First-principles data

rhombohedral Ca$_2$Mn$_2$Zn$_{15}$ (space group R$\bar{3}$m) was studied in DFT (r2SCAN), where its unit-cell volume (hexagonal axes) equals 906.3 Å³ and its number of formula units Z equals 3.
Within DFT (r2SCAN), SrCa3Pt (space group C2) is found to have a unit-cell volume of 730.8 Å³ and a number of atoms in the cell of 20.
monoclinic Ba$_4$Zn$_2$Bi$_3$Sb (space group Cm) was studied in PET-OMAD-S (machine-learned potential), where its unit-cell volume (20 atoms) equals 721.3 Å³.
hexagonal CuReN$_2$ (space group P6$_3$/mmc) was studied in DFT (r2SCAN), where its unit-cell volume equals 85.44 Å³ and its number of atoms in the cell equals 8.
Within hybrid DFT (HSE06), La8GaAl7O24 (space group R-3) is found to have a unit-cell volume (hexagonal axes) of 1314 Å³ and a number of atoms in the cell of 120.
Within DFT (r2SCAN), monoclinic Zr$_3$Ni$_3$PdAs$_4$ (space group Pm) is found to have a unit-cell volume of 182.8 Å³, a number of atoms in the cell of 11 and a volume per atom of 16.62 Å³.
tetragonal MgAlReN$_4$ (space group P4$_1$22) was studied in HSEsol, where its unit-cell volume equals 288.4 Å³ and its number of formula units Z equals 4.
trigonal TiPt$_2$Se$_3$Te$_3$ (space group P3m1) was studied in HSE06+D3(BJ), where its unit-cell volume (9 atoms) equals 195.2 Å³.
cubic Ti$_2$C (space group Fd$\bar{3}$m) was studied in DFT (r2SCAN), where its unit-cell volume equals 640.8 Å³ and its number of formula units Z equals 16.
Within BEEF-vdW, Co3O4 (space group Fd-3m) is found to have a unit-cell volume (56 atoms) of 543.8 Å³ and a volume per atom of 9.710 Å³.
rhombohedral TlNbF$_6$ (space group R$\bar{3}$) was studied in DFT (r2SCAN), where its unit-cell volume (hexagonal axes, Z = 3) equals 462.2 Å³ and its volume per atom equals 19.26 Å³.
orthorhombic Cu$_2$SiS$_2$Se (space group Imm2) was studied in DFT (r2SCAN), where its unit-cell volume equals 222.2 Å³ and its number of formula units Z equals 2.
Within DFT (r2SCAN), cubic ZrAgZn$_4$ (space group F$\bar{4}$3m) is found to have a unit-cell volume (Z = 4) of 381.6 Å³.
rhombohedral HgS (space group R3m) was studied in Stillinger-Weber (force field), where its unit-cell volume (hexagonal axes, 18 atoms) equals 452.3 Å³.
tetragonal Zn$_4$SeSPo$_2$ (space group I$\bar{4}$) was studied in HSEsol, where its unit-cell volume equals 405.0 Å³ and its number of atoms in the cell equals 16.
Within SOGGA, L12 Ni3Co (space group Pm-3m) is found to have a unit-cell volume of 41.17 Å³ and a number of atoms in the cell of 4.
orthorhombic TmPdAs (space group Pnma) was studied in DFT (r2SCAN), where its unit-cell volume equals 222.5 Å³ and its number of atoms in the cell equals 12.
Within DFT-PBEsol, monoclinic Mo$_3$W$_5$N$_8$ (space group C2/m) is found to have a unit-cell volume of 317.2 Å³, a number of formula units Z of 2 and a volume per atom of 9.912 Å³.
tetragonal CuGaAl (space group I4mm) was studied in MACE-MPA-0 (machine-learned potential), where its unit-cell volume (6 atoms) equals 90.01 Å³ and its volume per atom equals 15.00 Å³.
InGaN2 (space group Pmn21) was studied in DFT-PBE, where its unit-cell volume equals 110.3 Å³ and its number of atoms in the cell equals 8.
Within PET-OMat-S+D3(BJ) (machine-learned potential), rhombohedral Sb$_2$SeTe$_2$ (space group R3m) is found to have a unit-cell volume (hexagonal axes) of 447.3 Å³, a number of formula units Z of 3 and a volume per atom of 29.82 Å³.
Within PET-MAD-S 1.6+D3(BJ) (machine-learned potential), monoclinic Pb$_4$AsI$_5$ (space group C2/m) is found to have a unit-cell volume of 772.6 Å³, a number of atoms in the cell of 20 and a volume per atom of 38.63 Å³.
Within DFT (r2SCAN), orthorhombic Lu$_2$Ni$_9$AlH (space group Amm2) is found to have a unit-cell volume of 319.0 Å³ and a number of atoms in the cell of 26.
orthorhombic Sm$_3$SbO$_7$ (space group Cmcm) was studied in DFT (r2SCAN), where its unit-cell volume (Z = 4) equals 620.0 Å³ and its volume per atom equals 14.09 Å³.